We ran DFT-r2SCAN on a dilute Cu solute in W7Re2B4C7 [P3m1] and found that its enthalpy of dissolution per Cu atom is 2.73 eV, its Cu solution enthalpy at saturation is 2.73 eV, its Cu impurity relaxation volume Ω_rel is -0.8 Å³ and its solution enthalpy difference (at saturation minus from the element) is 0.00 eV.

When a barium substitutional on aluminum in non-crystalline AlHfO (atomic ratio Al:Hf:O = 25:12.5:62.5) (site-averaged value, EF = Ev, elemental references Ba (A2, bcc) and Al (A1, fcc)) is calculated with DFT-r2SCAN (remark: the same calculation in HSE06 failed its lab check; a learned potential made the glass), the formation energy of the 0 charge state is 4.12 eV and the formation energy of the -1 charge state is 4.64 eV.

We ran r2SCAN+rVV10 on ZnGaSe2 [Cmc21, no. 36] and found that its volume is 23.7 Å3/atom.

We ran Boltzmann equation in r2SCAN+rVV10 on ScInS3 [Fddd, no. 70] (temperature: 300) and found that its average lattice thermal conductivity at 300 K from the Boltzmann transport equation with r2SCAN is 2.07 W m⁻¹ K⁻¹, its mean ratio of phonon line width to phonon frequency at 300 K (DFT-BTE, r2SCAN) is 3.50 % and its Wigner coherence term as a fraction of the total lattice thermal conductivity at 300 K (r2SCAN, Boltzmann transport) is 16.07 %.

We ran r2SCAN+rVV10 on a (331) slab of vacancy-ordered double perovskite Cs2TeCl6 [Fm-3m, no. 225] (top layer 2 Cl (out of CsCl3), then CsCl (out of CsCl3) and Te) and found that its computed surface gap is 2.65 eV.

When Fr2AsIBr4 [I4mm, no. 107] is calculated with DFT-PBEsol, the lowest zone-center optical phonon frequency (negative if imaginary) is 26.60 cm^-1, the mean electronic dielectric constant ε∞ is 3.781, the directionally averaged long-wavelength refractive index is 1.944 and the birefringence (ne − no) is -0.135.

When FeB-type TiSi [Pnma] is calculated with DFT-r2SCAN, the lowest zone-center optical phonon frequency (negative if imaginary) is 174.2 cm^-1.

When C11H5N3O4 [P-1, no. 2] is calculated with r2SCAN+rVV10, the distance to the convex hull is 509 meV atom⁻¹, the crystal binding energy relative to isolated atoms is 5.33 eV per atom and the crystallographic density Dx is 1.63 g/cm3.

When Tm3Mg2Al2 [Cmmm, no. 65] is calculated with DFT-r2SCAN, the electric field gradient (EFG) Vzz at magnesium nuclei is 0.18 ×10²¹ V/m², the EFG asymmetry (Mg) is 0.92, the unsigned quadrupole coupling constant (QCC) of Mg is 0.854 MHz, the highest Mg NQR frequency is 0.229 MHz, the electric field gradient (EFG) Vzz at aluminum nuclei is 2.09 ×10²¹ V/m² and the EFG asymmetry (Al) is 0.20.

We ran DFT-r2SCAN on Sr2MnS3 [Pnma, no. 62] and found that its average on-site harmonic force constant for strontium is 74 N/m, its average on-site harmonic force constant for manganese is 122 N/m and its average on-site harmonic force constant for sulfur is 95 N/m.

We ran r2SCAN+U on Ba2Ni7F18 [P-1] and found that its vibrational contribution to the free energy at 50 K is 50 meV atom⁻¹, its vibrational contribution to the free energy at 100 K is 48 meV atom⁻¹, its vibrational contribution to the free energy at 200 K is 37 meV atom⁻¹, its vibrational contribution to the free energy at 298 K is 16 meV atom⁻¹, its vibrational contribution to the free energy at 600 K is -86 meV atom⁻¹ and its vibrational contribution to the free energy at 1000 K is -278 meV atom⁻¹.

When a germanium substitutional on antimony in USbBi [P4/nmm, no. 129] (1 of 8 replaced) is calculated with DFT-r2SCAN, the D(E) averaged from about 0.4 eV below to about 0.4 eV above EF is 0.947 states/eV per atom, the spin polarization near EF is 3.75 %, the total spin magnetic moment of the cell is 0.266 μB and the largest single-site spin moment (m_max) is 2.282 μB.